DFT results

| crystal | space group | case | theory | remark | result | measured |
|---|---|---|---|---|---|---|
| ZrNiAl | Pnma, orthorhombic | - | r2SCAN meta-GGA | - | absorptive part of the interband relative permittivity at 3 eV 14; absorptive part of the interband relative permittivity at 5 eV 8.7 | - |
| ScHf2B6 | P6/mmm, hexagonal | - | PET-OMAD-S (machine-learned potential) | - | bulk modulus K 212 GPa | - |
| La5Rh2Ag | I4/mcm | - | r2SCAN meta-GGA | - | g(EF) 1.04 per eV per atom | - |
| Sc2W3O12 | Pbcn | Cl on O's site, site 8d at 0.17 0.36 0.2 | r2SCAN with HSE06 band edges | - | no. of unpaired e⁻ (charge +1) 0.00; no. of unpaired e⁻ (charge 0) 1; no. of unpaired e⁻ (charge -1) 0.00 | - |
| Cr2Pd9Cu | P4/mmm | - | r2SCAN meta-GGA | metallic, and in good metals electrons carry most of the heat | B/G ratio 3.04; vl 4.80 km s⁻¹; transverse speed of sound 2.29 km s⁻¹; Debye-averaged speed of sound 2.58 km s⁻¹; Debye temperature θD 315 K; amorphous limit of the lattice thermal conductivity 0.88 W/(m·K) | - |
| gamma-Sn3N4 | - | - | RPBE | - | calculated smallest direct gap 0.07 eV | band gap 1.55 eV (γ, spinel) |
| Zr2CrPt | P4/mmm, tetragonal | - | r2SCAN meta-GGA | - | mean-field transition temperature TMF 530 K; asymptotic Curie temperature 530 K | - |
| Tl3AsSe3 | R3m, rhombohedral | - | DFT (PBEsol) | - | formation energy from the elements -0.3 eV/atom | - |
| Ca3Cu2Zn2P4 | P-3m1, trigonal | - | r2SCAN meta-GGA | - | E(VB) − E(VB−1) 0.00 eV | - |
| Heusler Ni2CuSb(110) surface | - | 10.4 Å slab | HSE06 hybrid DFT | doubtful: it includes the strain energy of another functional's geometry | surface energy per unit area 1.2 J m-2 | - |
| HgCd2Se2S | Cmc21 | - | HSE06 hybrid DFT | - | calculated bandgap 1.2 eV | - |
| rutile GeO2 | P4_2/mnm, tetragonal | diffusion of interstitial F, 1- charge state | HSE06 hybrid DFT | - | migration energy (Em) parallel to [0 0 1] 0.07 eV | - |
| BaPt2Au4 | I4/mmm, tetragonal | - | r2SCAN meta-GGA | - | phonon-induced electrical resistivity parallel to the basal plane at 300 K 22.72 uOhm cm; c-axis ρe-ph at 300 K 63.80 uOhm cm; electron-phonon mass enhancement parameter λ 0.358; electronic mean free path ℓ at 300 K 8.639 nm | - |
| MgAg5 | F-43m, cubic | - | HSE06 hybrid DFT | - | electronic DOS in a window of about ±0.2 eV centered on the Fermi energy 0.319 states/eV per atom | - |
| Ta2NiRh | I4/mmm, tetragonal | - | r2SCAN meta-GGA | - | electronic density of states N(EF) with SO coupling 0.70 per eV per atom; cohesive energy Ec including the spin-orbit interaction 6.53 eV/atom | - |
| Ti4AuInC2 | P-6m2, hexagonal | - | HSE06 hybrid DFT | - | calculated bandgap 0.0 eV | - |